Calculated properties

tetragonal yttrium oxyfluoride, O 1s core level
functional: HSE06
core-level binding energy referenced to the VBM: 526.10 eV

Ni4RhAl5 (P4/mmm)
functional: r²SCAN
K0: 184 GPa

orthorhombic Ni₅Mg₇La (No. 44)
functional: r²SCAN
DOS at EF: 0.49 per eV per atom

monoclinic Sr₄Te₂BrCl₃ (No. 8)
functional: rVV10
calculated band gap: 2.8 eV

rhombohedral AlScN₂ (No. 160)
functional: PBEsol
lowest optical-branch frequency at the BZ center (negative for an imaginary mode): 161.6 cm^-1
Tr(κL)/3 at room temperature: 75.48 W m-1 K-1
κL perpendicular to c at room temperature: 88.94 W m-1 K-1
c-axis component of the lattice thermal conductivity tensor at room temperature: 48.56 W m-1 K-1
isotopically pure lattice thermal conductivity κ_pure at room temperature, averaged over x, y and z: 75.53 W m-1 K-1

P4mm BaTiO₃(110)/P2₁/c Ca₃WO₆(010) heterointerface, fit 2
functional: r²SCAN+rVV10 with HSE06 band edges
valence band offset of the film with respect to the substrate: 0.394 eV
conduction band offset of the film with respect to the substrate: -0.941 eV

gallium nitride, F–Cd defect pair (FN–CdGa)
functional: HSE06
pairing energy (Cd_{Ga}⁻¹ + F_{N}⁺² → (Cd_{Ga}-F_{N})⁺¹, energy cost of separating the pair): 1.58 eV
pairing energy (Cd_{Ga}⁻¹ + F_{N}⁰ → (Cd_{Ga}-F_{N})⁻¹, energy cost of separating the pair): 0.79 eV

GdₓCa₁₋ₓTiO₃ (x = 0.5) (No. 62), chemically disordered alloy
functional: r²SCAN+U
ΔHf: -3.5 eV/atom